Computed values

| compound | system | method | remark | std. dev. of the 0/-1 charge transition level (above VBM, over sites) [eV] | std. dev. of the +1/-1 charge transition level (above VBM, over sites) [eV] |
|---|---|---|---|---|---|
| Si₃N₄ glass | P substitutional on Si (P_Si) | HSE | this method failed its lab check in oxides; a learned potential made the glass | 0.65 | 0.40 |